Calculated properties

Q: What does r2SCAN+rVV10 give for C6H12N2S2 (P21/c, no. 14)?
A: The vibrational Helmholtz free energy at 50 K is 231 meV/atom, the vibrational Helmholtz free energy at 100 K is 230 meV/atom, the vibrational Helmholtz free energy at 200 K is 225 meV/atom, the vibrational Helmholtz free energy at 298 K is 217 meV/atom, the vibrational Helmholtz free energy at 600 K is 177 meV/atom and the vibrational Helmholtz free energy at 1000 K is 89 meV/atom.

Task: estimate the r2SCAN+rVV10 result for β-TeI.
Answer: vibrational Helmholtz free energy at 50 K 13 meV/atom, vibrational Helmholtz free energy at 100 K 3 meV/atom, vibrational Helmholtz free energy at 200 K -33 meV/atom, vibrational Helmholtz free energy at 298 K -81 meV/atom, vibrational Helmholtz free energy at 600 K -273 meV/atom and vibrational Helmholtz free energy at 1000 K -587 meV/atom

Task: estimate the r2SCAN+U result for MnOF2 (P21/c).
Answer: vibrational Helmholtz free energy at 50 K 52 meV/atom, vibrational Helmholtz free energy at 100 K 49 meV/atom, vibrational Helmholtz free energy at 200 K 35 meV/atom, vibrational Helmholtz free energy at 298 K 13 meV/atom, vibrational Helmholtz free energy at 600 K -97 meV/atom and vibrational Helmholtz free energy at 1000 K -298 meV/atom

Q: What does r2SCAN+U give for Cs2KMoF6 (Fm-3m, no. 225)?
A: The vibrational Helmholtz free energy at 50 K is 34 meV/atom, the vibrational Helmholtz free energy at 100 K is 29 meV/atom, the vibrational Helmholtz free energy at 200 K is 6 meV/atom, the vibrational Helmholtz free energy at 298 K is -26 meV/atom, the vibrational Helmholtz free energy at 600 K is -168 meV/atom and the vibrational Helmholtz free energy at 1000 K is -414 meV/atom.

Task: estimate the r2SCAN+U result for MnPO4 (Pnma, no. 62).
Answer: vibrational Helmholtz free energy at 50 K 92 meV/atom, vibrational Helmholtz free energy at 100 K 91 meV/atom, vibrational Helmholtz free energy at 200 K 85 meV/atom, vibrational Helmholtz free energy at 298 K 72 meV/atom, vibrational Helmholtz free energy at 600 K 3 meV/atom and vibrational Helmholtz free energy at 1000 K -140 meV/atom

Q: What does r2SCAN+U give for Mn6SbO12 (R-3, no. 148)?
A: The vibrational Helmholtz free energy at 50 K is 67 meV/atom, the vibrational Helmholtz free energy at 100 K is 66 meV/atom, the vibrational Helmholtz free energy at 200 K is 58 meV/atom, the vibrational Helmholtz free energy at 298 K is 43 meV/atom, the vibrational Helmholtz free energy at 600 K is -39 meV/atom and the vibrational Helmholtz free energy at 1000 K is -203 meV/atom.

Task: estimate the DFT (r2SCAN) result for MnB (Cmcm).
Answer: vibrational Helmholtz free energy at 50 K 80 meV/atom, vibrational Helmholtz free energy at 100 K 79 meV/atom, vibrational Helmholtz free energy at 200 K 74 meV/atom, vibrational Helmholtz free energy at 298 K 63 meV/atom, vibrational Helmholtz free energy at 600 K -4 meV/atom and vibrational Helmholtz free energy at 1000 K -147 meV/atom

Task: estimate the r2SCAN+rVV10 result for chalcopyrite LiInSe2.
Answer: vibrational Helmholtz free energy at 50 K 33 meV/atom, vibrational Helmholtz free energy at 100 K 28 meV/atom, vibrational Helmholtz free energy at 200 K 7 meV/atom, vibrational Helmholtz free energy at 298 K -25 meV/atom, vibrational Helmholtz free energy at 600 K -163 meV/atom and vibrational Helmholtz free energy at 1000 K -406 meV/atom